| formula | symmetry | method | remark | result |
|---|---|---|---|---|
| BeCa₂F₆ | C2/c, no. 15 | PBE | - | unit-cell volume 437.8 Å³; number of formula units Z 4 |
| ZnLi₂SiSe₄ | Pmn2₁, no. 31 | HSEsol | - | volume of the unit cell 353.8 Å³; number of atoms in the cell 16 |
| Ga₂InAs₂Sb | P3m1, no. 156 | WC | - | unit cell volume 159.1 Å³; number of atoms in the cell 6 |
| Heusler Ru2MnGa | Fm-3m | B3LYP | - | conventional cell volume (Z = 4) 221.6 Å³ |
| bcc Sr | - | vdW-DF2 | - | unit cell volume 102.1 Å³; number of atoms in the cell 2 |
| MgV2O6 | C2/m | SevenNet-0 (machine-learned potential) | - | volume of the conventional unit cell (18 atoms) 251.7 Å³; volume per atom 13.98 Å³ |
| BiSrF₅ | C2/c, no. 15 | r2SCAN | - | cell volume (28 atoms) 404.0 Å³ |
| InGa5Al2O12 | P1 | r2SCAN | doubtful: the cell isn't fully relaxed | volume of the conventional unit cell 200.1 Å³; number of formula units Z 1; volume per atom 10.00 Å³ |
| rhombohedral LaGaO3 | R-3c | MS0 | - | cell volume (hexagonal axes) 356.1 Å³; number of formula units Z 6 |
| Ar₂SrMoF₆ | Fm3̄m, no. 225 | r2SCAN+U | - | unit-cell volume (40 atoms) 697.2 Å³ |
| PtRbCsC₂ | P3m1, no. 156 | HISS+SOC | - | unit-cell volume (Z = 1) 138.9 Å³; volume per atom 27.78 Å³ |
| ZrPd | P4/nmm | r2SCAN | - | unit-cell volume (4 atoms) 74.80 Å³ |
| rock-salt YBi | Fm-3m | PBE | - | unit cell volume 253.2 Å³; number of atoms in the cell 8 |
| RuNiScY | P4mm, no. 99 | r2SCAN | - | volume of the conventional unit cell 70.52 Å³; number of formula units Z 1 |
| Sn4SeS3 | P-1 | rev-vdW-DF2 | - | unit cell volume 399.0 Å³; number of formula units Z 2 |
| Al₅Nb | P6₃22, no. 182 | AM05 | - | volume of the unit cell 191.5 Å³; number of atoms in the cell 12 |
| Hg₆SSe₂Te₃ | P3m1, no. 156 | r2SCAN | - | cell volume V 383.5 Å³; number of atoms in the cell 12 |
| ZnAl₃Au₂ | Pn3̄m, no. 224 | HSE12s | - | volume of the unit cell 220.0 Å³; number of atoms in the cell 12; volume per atom 18.33 Å³ |
| Ta₂Mn₃O₈ | I4₁/a, no. 88 | BLYP | - | unit-cell volume 1333 Å³; number of atoms in the cell 104; volume per atom 12.82 Å³ |
| Fe₂SrBa₃O₉ | P3̄m1, no. 164 | r2SCAN+U | - | cell volume (15 atoms) 209.4 Å³; volume per atom 13.96 Å³ |
| PbO₂ | Pnma, no. 62 | r2SCAN | - | cell volume V 160.0 Å³; number of formula units Z 4 |
| Ag5Al | P-62m | r2SCAN | - | conventional cell volume 101.0 Å³; number of atoms in the cell 6 |
| HgCr2O7 | C2 | r2SCAN+rVV10 | - | unit cell volume 316.0 Å³; number of formula units Z 2 |
| BaBi2O5 | Cmcm | r2SCAN | - | unit cell volume (Z = 4) 567.0 Å³; volume per atom 17.72 Å³ |
| Hg₂As₃Br | C2/c, no. 15 | r2SCAN+rVV10 | - | unit cell volume 610.3 Å³; number of formula units Z 4; volume per atom 25.43 Å³ |
| rutile FeF₂ | - | revTPSS | - | unit-cell volume 73.14 Å³; number of atoms in the cell 6; volume per atom 12.19 Å³ |
| ZrHfN2 | P4/mmm | r2SCAN | - | unit cell volume 47.08 Å³; number of formula units Z 1; volume per atom 11.77 Å³ |
| BeCN₂ | I4̄m2, no. 119 | PBEsol | - | unit-cell volume (8 atoms) 75.24 Å³ |
| Ta₂NbHfGe₂ | Cmcm, no. 63 | BEEF-vdW | - | cell volume V 432.8 Å³; number of formula units Z 4 |
| Rb4YbI6 | R-3c | r2SCAN+rVV10 | - | volume of the unit cell (hexagonal axes) 2942 Å³; number of atoms in the cell 66; volume per atom 44.58 Å³ |
| GaSc₃Ge | Pm3̄m, no. 221 | PET-OMAD-S (machine-learned potential) | - | unit cell volume (5 atoms) 121.7 Å³ |
| Nd₄N₂Te₃ | Pnma, no. 62 | r2SCAN+rVV10 | - | cell volume (36 atoms) 980.3 Å³ |